First-principles data

trigonal BaAl2ZrO6 [P-3m1] / GGA-PBEsol / unit-cell volume 127.5 Å³ / number of atoms in the cell 10
hexagonal TlBi2 [P6/mmm] / PET-OMAD-S (machine-learned potential) / unit cell volume 91.20 Å³ / number of formula units Z 1
tetragonal Cd2HgSeTe2 [I-4m2] / PET-OMat-S (machine-learned potential) / cell volume V (12 atoms) 411.6 Å³
cubic In2Si2O7 [Fd-3m] / r²SCAN / unit cell volume 838.6 Å³ / number of formula units Z 8 / volume per atom 9.530 Å³
CsAgMnF6 [Imma] / r²SCANh / unit cell volume 595.1 Å³ / number of formula units Z 4
hexagonal ZrWC2 [P-6m2] / r²SCAN / unit cell volume (Z = 1) 47.12 Å³
orthorhombic Ga5N2P2As [C222_1] / GGA-PBEsol (remark: doubtful: it relaxed to a cell whose proportions differ from the given one's by over 8%) / unit-cell volume (Z = 4) 661.5 Å³
RhCo7 [Fm-3m] / PET-OMat-S (machine-learned potential) / conventional cell volume (Z = 4) 365.4 Å³
monoclinic BiCuO2 [P2_1/m] / GGA-PBEsol / unit cell volume 127.0 Å³ / number of formula units Z 2
tetragonal HfTcH [P4/mmm] / GGA-PBEsol / cell volume V 36.57 Å³ / number of formula units Z 1 / volume per atom 12.19 Å³
Zr2N2O [C2/m] / r²SCAN / cell volume 294.9 Å³ / number of atoms in the cell 20
cubic Cs2AgBiBr6 [Fm-3m] / r²SCAN+rVV10 / conventional cell volume (Z = 4) 1418 Å³ / volume per atom 35.46 Å³